crystal	space group	case	theory	remark	result
Mg₃GeSe₄	R3m	-	r2SCAN+rVV10	-	max(⟨me*⟩, ⟨mh*⟩) 0.22 m_e
YAl3O6	C2/m	-3.6% biaxial strain in the (001) plane	r2SCAN meta-GGA	doubtful	harmonic average of the effective mass of holes over crystal directions 1.269 m_e; strain-induced change in total energy 35.54 meV atom⁻¹
GaAlS2	C2/m	-	r2SCAN meta-GGA	-	crystal density 2.76 g/cc; E_hull (compound itself excluded from the hull) 168 meV atom⁻¹; cohesive energy 3.89 eV/atom
Ba₃WO₅Cl₂	Imm2	-	r2SCAN meta-GGA	-	enthalpy of formation -2.9 eV/atom